Task: estimate the PBEsol result for face-centered cubic palladium.
Answer: unit cell volume 58.50 Å³ and number of atoms in the cell 4

Q: What does r²SCAN+rVV10 give for Mg2MnN2 (No. 12)?
A: The unit cell volume (40 atoms) is 471.2 Å³.

Task: estimate the PBEsol+D3(BJ) result for cubic CsSnI3 (Pm-3m).
Answer: unit cell volume (5 atoms) 218.2 Å³

Task: estimate the LAK result for NiRu3Si8 (No. 221).
Answer: unit cell volume (Z = 1) 175.1 Å³

Task: estimate the PBEsol result for AlIn3Te4 (No. 221).
Answer: unit cell volume (8 atoms) 224.1 Å³

Q: What does r²SCAN+rVV10 give for Ti3NbAs5 (No. 8)?
A: The unit cell volume (36 atoms) is 635.8 Å³.

Q: What does r²SCAN+rVV10 give for Al2SbP (R3m)?
A: The unit cell volume (hexagonal axes) is 294.7 Å³ and the number of formula units Z is 3.

Task: estimate the r2SCAN result for CsTl3Zn2B4O10 (No. 2).
Answer: unit cell volume 641.6 Å³ and number of formula units Z 2

Task: estimate the SCAN result for InGaAs2 (P3m1).
Answer: unit cell volume 101.8 Å³ and number of atoms in the cell 4

Task: estimate the PET-MAD-S 1.6 (machine-learned potential) result for HfTaTi2N4 (No. 25).
Answer: unit cell volume (Z = 1) 81.97 Å³ and volume per atom 10.25 Å³

Q: What does PBEsol give for GeSc2S4 (No. 67) (remark: doubtful: it relaxed to a cell whose proportions differ from the given one's by over 8%)?
A: The unit cell volume is 557.9 Å³ and the number of formula units Z is 4.

Task: estimate the LDA result for Ba2HfTiS6 (No. 99).
Answer: unit cell volume 223.5 Å³ and number of atoms in the cell 10